Computed values

| formula | symmetry | functional | result |
|---|---|---|---|
| CdGeTeO₆ | P312, trigonal | DFT-r2SCAN | maximum phonon frequency ω_max at the Gamma point (no NAC) 716 1/cm; position of the strongest Raman peak between 120 and 400 cm⁻¹ 257 1/cm; Raman efficiency of the most intense line between 120 and 400 cm⁻¹ 25.1 10⁻⁹ per cm and steradian; area of the most intense Raman band in the 120–400 cm⁻¹ range as a percentage of the full-spectrum area 5 %; total Raman dS/dΩ (non-LO modes, 120–400 cm⁻¹) 43.8 10⁻⁹ per cm and steradian |
| Ca₂Pt₂Ga | C2/c, monoclinic | DFT-r2SCAN | maximum phonon frequency ω_max at the Gamma point (no NAC) 235 1/cm; lowest optical phonon frequency 66 1/cm; in-phase vibration frequency of Ca and its periodic replicas 171 1/cm |
| LaNpO4 | P4/mmm | r2SCAN+U | maximum phonon frequency ω_max at the Gamma point (no NAC) 599 1/cm; strongest IR peak intensity normalized to the sum of all IR intensities 70 %; I_IR of the most intense line 4600 km/mol per formula unit; volume-normalized sum of all IR mode intensities 79.37 km/mol per Å³; frequency of the most intense IR-active mode 258 1/cm |